hexagonal MoTaC₂ [P6̄m2, No. 187] (superlattice, 4/4 stacking) was studied in optB88-vdW (remark: doubtful: it includes the strain energy of another functional's geometry), where its formation energy from the elements equals -0.3 eV per atom.
Within HSE06, orthorhombic HfMgGd₂Rb₄O₈ [Cmcm, No. 63] is found to have a calculated band gap Eg of 4.8 eV.
monoclinic BiRbSiTe₄ [P2₁/m, No. 11] was studied in r2SCAN+rVV10, where its principal EFG component Vzz at the Rb site equals 2.04 ×10²¹ V/m², its Rb-site field-gradient asymmetry parameter equals 0.10, its unsigned quadrupole coupling constant (QCC) of Rb equals 6.60 MHz, its maximum rubidium nuclear quadrupole resonance (NQR) frequency equals 3.30 MHz, its principal EFG component Vzz at the Bi site equals 14.8 ×10²¹ V/m² and its Bi-site field-gradient asymmetry parameter equals 0.59.
monoclinic SnAgLaTe₃ [P2₁/m, No. 11] was studied in HSE06 + spin-orbit coupling, where its thermopower of the undoped material at 600 K assuming DOS-proportional scattering equals 739 μV K⁻¹ and its thermopower of the undoped material at 900 K assuming DOS-proportional scattering equals 508 μV K⁻¹.
Within r2SCAN + spin-orbit coupling, triclinic C₁₆H₁₄N₄ [P1̄, No. 2] is found to have a spin-orbit-induced spin splitting in the valence band of 0.00 meV, a valence-band linear Rashba/Dresselhaus spin-splitting coefficient of 0.00 eV Å, a conduction band spin-splitting energy of 0.00 meV and a CB spin-splitting coefficient α of 0.00 eV Å.
tetragonal Ni₂Nb₅ [I4/mmm, No. 139] was studied in HSE06, where its formation energy from the elements equals -0.1 eV per atom.
Within r2SCAN+U+rVV10, rhombohedral VIn₃Na₃Cl₈ [R3̄m, No. 166] is found to have an energy above hull (E_hull) of 54 meV/atom and a density ρ of 3.10 g cm⁻³.
monoclinic FeLi₂F₅ [C2/c, No. 15] was studied in r2SCAN+U, where its net magnetic moment μ equals 0.0 μ_B/atom.